Computed values

We ran r²SCAN+U on Cs₂KU₂Si₄O₁₄ (P2/m) and found that its unsigned quadrupole coupling constant (QCC) of K is 1.94 MHz, its highest NQR transition frequency for K is 0.971 MHz, its principal EFG component Vzz at the Si site is 2.37 ×10²¹ V/m² and its electric field gradient asymmetry η at the silicon nucleus is 0.96. We ran r²SCAN on MoNiRh₂ (Pmmn) and found that its unsigned quadrupole coupling constant (QCC) of Ni is 10.7 MHz, its highest NQR transition frequency for Ni is 5.91 MHz, its principal EFG component Vzz at the Rh site is -3.08 ×10²¹ V/m² and its electric field gradient asymmetry η at the rhodium nucleus is 0.03. We ran r²SCAN on TaCoAu (Cmcm) and found that its unsigned quadrupole coupling constant (QCC) of Co is 37.0 MHz and its highest NQR transition frequency for Co is 7.64 MHz. When Sr₂Pd₆GaSi (C2/m) is calculated with r²SCAN, the unsigned quadrupole coupling constant (QCC) of Ga is 56.9 MHz, the highest NQR transition frequency for Ga is 28.7 MHz, the principal EFG component Vzz at the Si site is -4.78 ×10²¹ V/m² and the electric field gradient asymmetry η at the silicon nucleus is 0.01. We ran r²SCAN on Ba₂InAlO₅ (P6₃/mmc) and found that its unsigned quadrupole coupling constant (QCC) of Al is 1.52 MHz and its highest NQR transition frequency for Al is 0.456 MHz. When SrMg (C2/m) is calculated with r²SCAN, the unsigned quadrupole coupling constant (QCC) of Mg is 1.03 MHz and the highest NQR transition frequency for Mg is 0.275 MHz. We ran r²SCAN on La₄Zn₂Ga (R3̄m) and found that its unsigned quadrupole coupling constant (QCC) of Ga is 8.02 MHz and its highest NQR transition frequency for Ga is 4.01 MHz. When Ti₂NiRu (P4/mmm) is calculated with r²SCAN, the unsigned quadrupole coupling constant (QCC) of Ni is 4.93 MHz, the highest NQR transition frequency for Ni is 2.47 MHz, the principal EFG component Vzz at the Ru site is -1.95 ×10²¹ V/m², the electric field gradient asymmetry η at the ruthenium nucleus is 0.15, the unsigned quadrupole coupling constant (QCC) of Ru is 21.6 MHz and the highest NQR transition frequency for Ru is 6.46 MHz. When Li₂In(HPO₄)(PO₄) (P2₁) is calculated with r²SCAN, the unsigned quadrupole coupling constant (QCC) of H is 0.119 MHz and the highest NQR transition frequency for H is 0.094 MHz. When La₂Mn₂Si₂N (C2/m) is calculated with r²SCAN, the unsigned quadrupole coupling constant (QCC) of Mn is 27.2 MHz, the highest NQR transition frequency for Mn is 7.92 MHz, the principal EFG component Vzz at the Si site is 4.26 ×10²¹ V/m², the electric field gradient asymmetry η at the silicon nucleus is 0.01, the principal EFG component Vzz at the N site is -0.38 ×10²¹ V/m² and the electric field gradient asymmetry η at the nitrogen nucleus is 0.78. We ran r²SCAN+U on MnGaF₅ (Immm) and found that its unsigned quadrupole coupling constant (QCC) of Ga is 9.14 MHz and its highest NQR transition frequency for Ga is 5.11 MHz. We ran r²SCAN on BaNi₁₂B₆ (R3̄m) and found that its unsigned quadrupole coupling constant (QCC) of B is 0.668 MHz and its highest NQR transition frequency for B is 0.335 MHz. When TaMo3BeB3 (Amm2) is calculated with r²SCAN, the unsigned quadrupole coupling constant (QCC) of Be is 0.099 MHz and the highest NQR transition frequency for Be is 0.055 MHz. When K₃Sr₂BiO₆ (C2/m) is calculated with r²SCAN, the unsigned quadrupole coupling constant (QCC) of Bi is 41.1 MHz and the highest NQR transition frequency for Bi is 6.79 MHz. When Mg2MnMoO6 (P1) is calculated with r²SCAN+U, the unsigned quadrupole coupling constant (QCC) of Mo is 1.27 MHz and the highest NQR transition frequency for Mo is 0.344 MHz. When Gd₂HfO₅ (C2/c) is calculated with r²SCAN, the unsigned quadrupole coupling constant (QCC) of Hf is 1524 MHz and the highest NQR transition frequency for Hf is 310 MHz. When MnFeZnN (R3m) is calculated with r²SCAN, the unsigned quadrupole coupling constant (QCC) of N is 0.352 MHz and the highest NQR transition frequency for N is 0.273 MHz. We ran r²SCAN on SrPt₂AlSn (P2₁/m) and found that its unsigned quadrupole coupling constant (QCC) of Al is 2.07 MHz, its highest NQR transition frequency for Al is 0.621 MHz and its principal EFG component Vzz at the Sn site is 1.60 ×10²¹ V/m². When C₁₆H₁₅ClN₂O₂S (P1̄) is calculated with r²SCAN+rVV10, the unsigned quadrupole coupling constant (QCC) of Cl is 69.5 MHz and the highest NQR transition frequency for Cl is 34.8 MHz. We ran r²SCAN on FrRh(SO₄)₂ (P1̄) and found that its unsigned quadrupole coupling constant (QCC) of S is 4.01 MHz and its highest NQR transition frequency for S is 2.01 MHz. We ran r²SCAN+U on K2MnCl2F2 (I4/mmm) and found that its unsigned quadrupole coupling constant (QCC) of Mn is 1.49 MHz, its highest NQR transition frequency for Mn is 0.448 MHz, its principal EFG component Vzz at the Cl site is 5.13 ×10²¹ V/m², its electric field gradient asymmetry η at the chlorine nucleus is 0.00, its unsigned quadrupole coupling constant (QCC) of Cl is 10.1 MHz and its highest NQR transition frequency for Cl is 5.07 MHz. We ran r²SCAN+rVV10 on Ag₃(AsF₆)I₂ (C2/m) and found that its unsigned quadrupole coupling constant (QCC) of I is 347 MHz and its highest NQR transition frequency for I is 104 MHz. We ran r²SCAN+rVV10 on Cs2KNp2S7 (I4/mmm) and found that its unsigned quadrupole coupling constant (QCC) of K is 0.217 MHz and its highest NQR transition frequency for K is 0.113 MHz. When La₂Au₄InSn₃ (P4̄m2) is calculated with r²SCAN, the unsigned quadrupole coupling constant (QCC) of In is 181 MHz and the highest NQR transition frequency for In is 30.2 MHz. When Gd₂Cu₂In (P4/mbm) is calculated with r²SCAN, the unsigned quadrupole coupling constant (QCC) of Cu is 23.7 MHz, the highest NQR transition frequency for Cu is 12.4 MHz, the principal EFG component Vzz at the In site is 9.01 ×10²¹ V/m², the electric field gradient asymmetry η at the indium nucleus is 0.00, the unsigned quadrupole coupling constant (QCC) of In is 168 MHz and the highest NQR transition frequency for In is 28.0 MHz. When ordered Ba₀.₅Sr₀.₅LaSe₂ (P2/m) is calculated with r²SCAN+rVV10, the unsigned quadrupole coupling constant (QCC) of Sr is 7.62 MHz and the highest NQR transition frequency for Sr is 1.24 MHz. When Ruddlesden–Popper BaLa₂In₂O₇ is calculated with r²SCAN, the unsigned quadrupole coupling constant (QCC) of La is 45.4 MHz, the highest NQR transition frequency for La is 9.17 MHz, the principal EFG component Vzz at the In site is 4.40 ×10²¹ V/m², the electric field gradient asymmetry η at the indium nucleus is 0.55, the unsigned quadrupole coupling constant (QCC) of In is 82.1 MHz and the highest NQR transition frequency for In is 13.3 MHz. We ran r²SCAN on Cu₂AsTeSe₂ (Cmc2₁) and found that its unsigned quadrupole coupling constant (QCC) of As is 76.2 MHz, its highest NQR transition frequency for As is 39.5 MHz, its principal EFG component Vzz at the Te site is 43.4 ×10²¹ V/m², its electric field gradient asymmetry η at the tellurium nucleus is 0.41, its principal EFG component Vzz at the Se site is 29.2 ×10²¹ V/m² and its electric field gradient asymmetry η at the selenium nucleus is 0.16. When MnInZrTe3 (Cmcm) is calculated with r²SCAN+rVV10, the unsigned quadrupole coupling constant (QCC) of In is 38.8 MHz, the highest NQR transition frequency for In is 6.43 MHz, the principal EFG component Vzz at the Zr site is -1.79 ×10²¹ V/m², the electric field gradient asymmetry η at the zirconium nucleus is 0.01, the unsigned quadrupole coupling constant (QCC) of Zr is 7.60 MHz and the highest NQR transition frequency for Zr is 2.28 MHz. When wurtzite CuH is calculated with r²SCAN, the unsigned quadrupole coupling constant (QCC) of H is 0.0028 MHz and the highest NQR transition frequency for H is 0.0021 MHz. When Bi₂MnTe₄ (R3̄m) is calculated with r²SCAN+rVV10, the unsigned quadrupole coupling constant (QCC) of Mn is 3.09 MHz and the highest NQR transition frequency for Mn is 0.926 MHz. We ran r²SCAN on CaPdAl₃ (P2₁/m) and found that its unsigned quadrupole coupling constant (QCC) of Pd is 41.3 MHz and its highest NQR transition frequency for Pd is 11.4 MHz.